{"formula": "melt-quenched amorphous As0.35Sb0.31Te0.13Se0.21", "xc": "r²SCAN+rVV10", "remark": "a learned potential made the glass", "volumetric mass density [g/cm^3]": 5.35}
{"formula": "monoclinic CuMgOF2", "sg": "P2/m", "xc": "DFT-r2SCAN", "crystal density [g/cm^3]": 4.44, "E_coh [eV per atom]": 4.56}
{"formula": "monoclinic SrGaSn5", "sg": "Cm", "xc": "DFT-PBEsol", "crystal density [g/cm^3]": 5.99, "Fermi-level density of states [per eV per atom]": 0.12}
{"formula": "V6Mo3TiCr2", "sg": "Immm", "xc": "DFT-r2SCAN", "crystal density [g/cm^3]": 7.524, "nearest-neighbor distance averaged over all atoms [Å]": 2.573, "a [Å]": 4.259, "lattice parameter b [Å]": 6.040, "length of lattice vector c [Å]": 12.79, "mean bond length at the Cr site for 8-fold coordination [Å]": 2.583}
{"formula": "hexagonal MnCo5", "sg": "P-62m", "xc": "DFT-r2SCAN", "crystal density [g/cm^3]": 8.60, "energy relative to competing phases [meV/atom]": 160, "E_coh [eV per atom]": 4.39, "Fermi-level density of states [per eV per atom]": 0.71}
{"formula": "hexagonal technetium tribromide", "sg": "P63/mcm", "xc": "r²SCAN+rVV10", "crystal density [g/cm^3]": 5.06}
{"formula": "rock-salt LaO", "sg": "Fm-3m", "case": "-1.5% biaxial strain in the (001) plane", "xc": "DFT-r2SCAN", "crystal density [g/cm^3]": 7.706, "nearest-neighbor distance averaged over all atoms [Å]": 2.536, "minimum distance from O to its nearest neighbors [Å]": 2.536, "distance from O to its farthest first-shell neighbor [Å]": 2.596, "out-of-plane strain normal to (001) [%]": 0.827}
{"formula": "tetragonal CePt2Sn2", "sg": "P4/nmm", "xc": "DFT-r2SCAN", "crystal density [g/cm^3]": 11.3}
{"formula": "amorphous As14Te54S32", "xc": "r²SCAN+rVV10", "remark": "a learned potential made the glass", "mass per unit volume [g/cm^3]": 4.747, "Young's modulus [GPa]": 18.985, "mean coordination number": 2.283, "average nearest-neighbor bond length [Å]": 2.569, "ΔEf [eV per atom]": 0.074}
{"formula": "tetragonal Hf3Re2Au", "sg": "P4/mmm", "xc": "DFT-r2SCAN", "crystal density [g/cm^3]": 16.88, "energy relative to competing phases [meV/atom]": -11, "E_coh [eV per atom]": 6.74, "Fermi-level density of states [per eV per atom]": 0.63}
{"formula": "hexagonal MgTi3", "sg": "P-6m2", "xc": "DFT-r2SCAN", "crystal density [g/cm^3]": 3.78}
{"formula": "monoclinic Ba8Bi4O17", "sg": "Cm", "xc": "DFT-r2SCAN", "crystal density [g/cm^3]": 7.01}
{"formula": "tetragonal AuBe12", "sg": "I4/mmm", "xc": "DFT-r2SCAN", "remark": "elastically unstable", "crystal density [g/cm^3]": 4.44}
{"formula": "orthorhombic ScCu2", "sg": "Imma", "xc": "DFT-PBEsol", "crystal density [g/cm^3]": 6.348, "nearest-neighbor distance averaged over all atoms [Å]": 2.504, "a [Å]": 4.146, "lattice parameter b [Å]": 6.182, "length of lattice vector c [Å]": 7.024, "mean bond length at the Sc site for 16-fold coordination [Å]": 2.981}
{"formula": "Li3Ta12O31", "sg": "Pm", "xc": "DFT-r2SCAN", "crystal density [g/cm^3]": 7.58}
{"formula": "tetragonal La2PdZn4Ga3", "sg": "P-4m2", "xc": "DFT-r2SCAN", "crystal density [g/cm^3]": 7.29}
{"formula": "tetragonal YSc2Pd3", "sg": "P4/mmm", "xc": "DFT-r2SCAN", "crystal density [g/cm^3]": 7.22, "energy relative to competing phases [meV/atom]": 19, "Fermi-level density of states [per eV per atom]": 0.63}
{"formula": "orthorhombic perovskite calcium manganite", "xc": "r²SCAN+U", "crystal density [g/cm^3]": 4.61, "energy relative to competing phases [meV/atom]": 12}
{"formula": "rhombohedral Ag3RuS8", "sg": "R-3", "xc": "r²SCAN+rVV10", "crystal density [g/cm^3]": 5.23, "energy relative to competing phases [meV/atom]": 22, "E_coh [eV per atom]": 3.62, "Fermi-level density of states [per eV per atom]": 0.30}
{"formula": "Sr5Ga6O14", "sg": "P21/c", "xc": "DFT-r2SCAN", "crystal density [g/cm^3]": 4.93, "energy relative to competing phases [meV/atom]": 4, "E_coh [eV per atom]": 5.19}
{"formula": "orthorhombic HfGeTe4", "sg": "Cmc21", "measured": "density 7.35 g/cm³ (orthorhombic, 113 K, X-ray density)", "xc": "rev-vdW-DF2", "crystal density [g/cm^3]": 7.17, "energy relative to competing phases [meV/atom]": -5}
{"formula": "a-Al0.75Y0.133Ni0.117", "xc": "DFT-r2SCAN", "remark": "a learned potential made the glass", "volumetric mass density [g/cm^3]": 3.69}
{"formula": "monoclinic InZr2Te4", "sg": "P2/m", "xc": "DFT-r2SCAN", "crystal density [g/cm^3]": 5.62, "energy relative to competing phases [meV/atom]": 35, "E_coh [eV per atom]": 4.15, "Fermi-level density of states [per eV per atom]": 0.40}
{"formula": "HgZn3Te4", "sg": "I-42m", "xc": "r²SCAN+rVV10", "crystal density [g/cm^3]": 6.36, "energy relative to competing phases [meV/atom]": 5, "E_coh [eV per atom]": 2.41}